Crystal & Symmetry & Case & Functional & Remark & Result \\
\hline
AuBaSi$_3$Sr & #69 & - & r²SCAN & - & resistivity × MFP, worst axis 166 ×10⁻¹⁶ Ω m² \\
RhS$_6$V$_3$ & #2 & - & r²SCAN & - & minimum V–S interatomic distance 2.36 Å; minimum Rh–S interatomic distance 2.39 Å \\
orthorhombic LaO$_3$Sc & #62 & conduction electrons & r2SCAN+SOC & - & maximum PF/τ at 300 K with a Seebeck coefficient of at least 100 μV/K in magnitude 4.7 ×10¹⁰ W/(m K² s) \\
CuGaTa & #38 & - & r²SCAN & - & hyperbolic window width 0.00 eV; average interband ε₂ between 800 and 2500 nm 46 \\
Pd$_3$TiZn$_2$ & #123 & - & r²SCAN & - & slope of ln(magnetic moment) vs. ln(volume) 0.69; bulk modulus −V(∂P/∂V) 163 GPa \\
Al$_2$MnTe$_4$ & #82 & at 300 K & r2SCAN+rVV10 & - & median phonon mean free path for heat conduction 81 nm; v$_{median}$ of heat-carrying phonons 1.7 km/s; median τ$_{ph}$ (heat carriers) 39 ps \\
Ag$_3$Al & #65 & on the lattice of Zn3Al & r²SCAN & - & lowest ω$_{opt}$(Γ) (< 0 if imaginary) 55.88 1/cm; λ$_{ep}$ 0.229; mean free path of electrons at 300 K 24.46 nm \\
1T-S$_2$Zr & - & - & r2SCAN+rVV10 & - & elastic compliance sum S$_{11}$ + S$_{12}$ at 0 K 6.05 1/TPa; compliance coefficient S13 (0 K) -1.40 1/TPa; compliance coefficient S33 (0 K) 29.2 1/TPa \\
K2Au2SnS4 & P-1 & Sb on Sn's site, in the growth that favours it most & r2SCAN+rVV10 with HSE06 band edges & - & defect formation energy at mid-gap 0.74 eV \\
RuAl(110) on V2C(111) (ζ-Fe2N structure) & - & - & r2SCAN+rVV10 & this method failed its lab check & work of separation (WoS) 3.99 J/m^2; min(W$_{sep}$, 2γ_metal) 3.99 J/m^2; angle of contact 62 ° \\
Ba2Zr6BCl17 & I4/m & - & r2SCAN+rVV10 & - & energy above the ground-state hull 0.0 meV/atom; energy of cohesion 4.97 eV atom⁻¹; ρ$_{calc}$ 3.71 g/cm^3 \\
Ce$_5$Sn$_3$ & #140 & - & r²SCAN & - & avg. Bader vol. (Ce) 26.4 Å³; avg. Bader vol. (Sn) 39.3 Å³ \\
K4CaCe3S8 & R-3m & - & r2SCAN+rVV10 & - & magnetization M 0.12 Bohr magnetons per atom \\
O$_8$SbZr$_3$ & #1 & - & r²SCAN & - & ρ$_{calc}$ 5.94 g/cm^3; E$_{hull}$ (compound itself excluded from the hull) 59 meV/atom; energy of cohesion 6.65 eV atom⁻¹ \\
H$_4$MgNiSr & #198 & - & r²SCAN & - & optical dielectric constant 6.35; phonon contribution to the static permittivity 11.0; refr. index 2.52; birefringence Δn 0.000; normal-incidence reflectance below the band gap 0.187; high-frequency polarizability α$_∞$ 12.4 Å³ per formula unit \\
Ca$_5$Ir$_3$O$_{12}$ & #189 & - & MS0 & - & N(E) within ~0.4 eV of E$_F$ 0.475 states/eV per atom \\
Ca$_3$PN(110) (Pm-3m)/BP(110) (F-43m) interface & - & - & r2SCAN+rVV10 & - & work of interfacial separation 1.13 J/m^2; shortest interfacial contact distance 2.98 Å \\
Fe$_2$Rh$_3$ & #139 & - & r2SCAN+SOC & - & magnetocrystalline anisotropy energy per unit volume -0.60 MJ/m³; anisotropy energy E$_{ani}$ -0.13 meV per magnetic atom; μ₀M_spin 1.70 T \\
AlMnNiRu & #216 & +2.25% uniaxial strain along [001], other dimensions held & SCAN+rVV10 & - & magnetization M 1.02 Bohr magnetons per atom \\
ZnGeP$_2$(110) (I-42d)/AlSb(110) (F-43m) interface & - & - & r2SCAN+rVV10 & - & work of interfacial separation 1.03 J/m^2; shortest interfacial contact distance 2.41 Å; interface dipole potential step ΔV 0.45 eV \\
Y4SnTe4 & C2/m & holes & HSE06+SOC & - & Seebeck coefficient S at T = 600 K and doping concentration 1e+18 cm⁻³ -51 μV/K; Seebeck coefficient S at T = 600 K and doping concentration 1e+19 cm⁻³ -48 μV/K; Seebeck coefficient S at T = 600 K and doping concentration 1e+20 cm⁻³ -6 μV/K; Seebeck coefficient S at T = 600 K and doping concentration 1e+21 cm⁻³ 30 μV/K \\
CaMn(CO3)2 & R-3 & - & r2SCAN+U & - & largest local spin moment inside an integration sphere 4.30 μ_B \\
La$_3$Mg$_4$Sr & #123 & - & mBEEF & - & N(E) within ~0.2 eV of E$_F$ 1.076 states/eV per atom \\
SiO$_2$(001) (P4$_1$2$_1$2)/LiZnN(110) (F-43m) interface, lattice match 3 & - & - & r2SCAN+rVV10 & - & shortest interfacial contact distance 1.71 Å \\